Simulation summary

- orthorhombic Dy2Co2Ga in Immm: revTPSS (remark: 4f moments left out; the magnetic order is undecided) total magnetization 0.00 μB per formula unit
- tetragonal W3Ge in P4/nmm: r2SCAN meta-GGA total magnetization 0.00 μB per formula unit